orthorhombic magnesium palladium phosphide (Mg2Pd5P) (Pbam, No. 55); r²SCAN; hull distance: 16 meV per atom; E_coh per atom: 4.05 eV/atom; total DOS at the Fermi energy: 0.36 per eV per atom; Sommerfeld parameter γ from the bare DOS at EF: 6.88 mJ/(mol K²); mass per unit volume: 8.65 g/cm^3
orthorhombic yttrium thorium silicide (Y2ThSi4) (Immm, No. 71); r²SCAN; hull distance: 0.0 meV per atom; E_coh per atom: 5.49 eV/atom; total DOS at the Fermi energy: 0.36 per eV per atom; Sommerfeld parameter γ from the bare DOS at EF: 6.02 mJ/(mol K²); mass per unit volume: 5.86 g/cm^3; E_form (SOC): -0.800 eV/atom
Zr12TiAl3 (P4/mmm); r²SCAN; hull distance: 31 meV per atom; E_coh per atom: 5.44 eV/atom; total DOS at the Fermi energy: 0.91 per eV per atom; Sommerfeld parameter γ from the bare DOS at EF: 34.4 mJ/(mol K²); mass per unit volume: 5.97 g/cm^3
orthorhombic calcium nickel silicide (CaNi5Si3) (Cmcm, No. 63); r²SCAN; hull distance: 0.0 meV per atom; E_coh per atom: 4.97 eV/atom; total DOS at the Fermi energy: 0.43 per eV per atom; Sommerfeld parameter γ from the bare DOS at EF: 9.09 mJ/(mol K²); mass per unit volume: 5.67 g/cm^3
doubly substituted Ni2Al3 (Ni → Zn at 2 of 8 Ni sites, Al → Sb at 5 of 12 Al sites); r²SCAN (remark: it fails the test of stability); volume change on formation from the elements: -5.46 %; formation energy: -0.2680 eV/atom; formation energy relative to competing phases: 0.1792 eV/atom
orthorhombic Ti3Ir2Cu intermetallic (Cmmm, No. 65); r²SCAN; hull distance: 12 meV per atom; E_coh per atom: 6.06 eV/atom; total DOS at the Fermi energy: 0.47 per eV per atom; Sommerfeld parameter γ from the bare DOS at EF: 6.72 mJ/(mol K²); mass per unit volume: 11.2 g/cm^3; E_form (SOC): -0.696 eV/atom
orthorhombic Y2RhSbO7 (Imma, No. 74); r²SCAN; vibrational entropy at 50 K: 9 J/(mol K); vibrational entropy at 100 K: 43 J/(mol K); vibrational entropy at 200 K: 125 J/(mol K); vibrational entropy at 298 K: 199 J/(mol K); vibrational entropy at 600 K: 363 J/(mol K); vibrational entropy at 1000 K: 496 J/(mol K)
rhombohedral potassium dysprosium sulfide (KDyS2) (R-3m, No. 166); r2SCAN+rVV10; heat capacity at 50 K and constant volume: 26.8 J/(mol K); heat capacity at 100 K and constant volume: 61.2 J/(mol K); heat capacity at 200 K and constant volume: 86.4 J/(mol K); heat capacity at 298 K and constant volume: 93.2 J/(mol K); heat capacity at 600 K and constant volume: 98.0 J/(mol K); heat capacity at 1000 K and constant volume: 99.2 J/(mol K)
monoclinic PbCuAsS4 (C2, No. 5); PBEsol+DMFT; Sommerfeld coefficient γ: 7.651 mJ/(mol K²)
BaCa3Se4 (Pm-3m); GGA-PBEsol; ⟨ε∞⟩: 5.805; average linear thermal expansion coefficient at 300 K: 15.61 ppm/K; average Grüneisen parameter at 300 K: 1.584; isobaric heat capacity Cp at T = 300 K: 197.20 J/(mol K); S_298.15: 315.84 J/(mol K); orientationally averaged refractive index in the long-wavelength limit: 2.409
trigonal molybdenum aluminum nitride (MoAlN2) (P3m1, No. 156), (11-20)-oriented surface, 4.5 Å thick; PBEsol+DMFT; Sommerfeld coefficient γ: 3.088 mJ/(mol K²)
orthorhombic barium yttrium chromium oxide (Ba2YCr3O7) (Pmmm, No. 47); r2SCAN+U; vibrational entropy at 50 K: 17 J/(mol K); vibrational entropy at 100 K: 72 J/(mol K); vibrational entropy at 200 K: 190 J/(mol K); vibrational entropy at 298 K: 287 J/(mol K); vibrational entropy at 600 K: 490 J/(mol K); vibrational entropy at 1000 K: 650 J/(mol K)
La6UO12 (R-3); r2SCAN, quasi-harmonic to first order, at constant pressure, with the electrons' part, if any; constant-pressure heat capacity Cp at 300 K computed with the r2SCAN functional: 408 J/(mol K)
cubic Na3Bi intermetallic (Fm-3m, No. 225); r2SCAN+rVV10; vibrational entropy at 50 K: 35.2 J/(mol K); vibrational entropy at 100 K: 80.0 J/(mol K); vibrational entropy at 200 K: 140.4 J/(mol K); vibrational entropy at 298 K: 178.4 J/(mol K); vibrational entropy at 600 K: 247.2 J/(mol K); vibrational entropy at 1000 K: 298.0 J/(mol K) [expt.: Na3Bi (P63/mmc): standard entropy 160 J/(mol K) (298 K)]
C2H10As2N2O4 (C2/c); r2SCAN+rVV10; vibrational entropy at 50 K: 34 J/(mol K); vibrational entropy at 100 K: 84 J/(mol K); vibrational entropy at 200 K: 170 J/(mol K); vibrational entropy at 298 K: 242 J/(mol K); vibrational entropy at 600 K: 420 J/(mol K); vibrational entropy at 1000 K: 598 J/(mol K)
monoclinic barium gallium aluminum oxide (BaGaAlO4) (C2, No. 5); r²SCAN; heat capacity at 50 K and constant volume: 31.5 J/(mol K); heat capacity at 100 K and constant volume: 63.7 J/(mol K); heat capacity at 200 K and constant volume: 105.0 J/(mol K); heat capacity at 298 K and constant volume: 130.2 J/(mol K); heat capacity at 600 K and constant volume: 159.6 J/(mol K); heat capacity at 1000 K and constant volume: 168.7 J/(mol K)
CuNbS3 (Cmcm); r²SCAN; hull distance: 79 meV per atom; E_coh per atom: 4.65 eV/atom; total DOS at the Fermi energy: 0.07 per eV per atom; Sommerfeld parameter γ from the bare DOS at EF: 0.85 mJ/(mol K²); mass per unit volume: 5.06 g/cm^3
NaVO2 (P2/c); PBEsol+DMFT; Sommerfeld coefficient γ: 21.764 mJ/(mol K²)
rutile VO2 (P42/mnm, No. 136), 2.5 GPa; PBEsol+DMFT; Sommerfeld coefficient γ: 19.020 mJ/(mol K²)
monoclinic Y3Ni2Zn4 intermetallic (C2/m, No. 12); r²SCAN; hull distance: 45 meV per atom; E_coh per atom: 3.46 eV/atom; total DOS at the Fermi energy: 0.75 per eV per atom; Sommerfeld parameter γ from the bare DOS at EF: 15.84 mJ/(mol K²); mass per unit volume: 6.32 g/cm^3
KSrMn2Br8 (P-3); r2SCAN+U+rVV10; hull distance: 152 meV per atom; total DOS at the Fermi energy: 0.80 per eV per atom; Sommerfeld parameter γ from the bare DOS at EF: 22.7 mJ/(mol K²); mass per unit volume: 3.57 g/cm^3
amorphous In0.59Ga0.3Ge0.11O1.555; r2SCAN+rVV10 (remark: a learned potential made the glass); S_vib(300 K): 2.53 k_B per atom; ZPE: 65.7 meV per atom
W (Im-3m); Eliashberg theory (on r2SCAN's linear response, with PBEsol's spin-orbit correction); γ (r2SCAN, with SOC correction if any): 0.89 mJ/(mol K²); superconducting transition temperature from anisotropic Eliashberg theory in r2SCAN, including any correction for spin-orbit coupling: 0.0 K; λ: 0.21; isotropic Eliashberg Tc: 0.0 K; λ⟨ω²⟩ (r2SCAN, with any SOC correction): 86 meV²; ω_log (r2SCAN, with any SOC correction): 19.2 meV [expt.: Sommerfeld coefficient 0.9 mJ/(mol K²) (bcc), electron–phonon coupling constant 0.25 (bcc), superconducting temperature 0.015 K (approximate value)]
Y6Si2PSe3 (C2/m); r²SCAN; hull distance: 3 meV per atom; E_coh per atom: 5.46 eV/atom; total DOS at the Fermi energy: 0.18 per eV per atom; Sommerfeld parameter γ from the bare DOS at EF: 5.0 mJ/(mol K²); mass per unit volume: 4.86 g/cm^3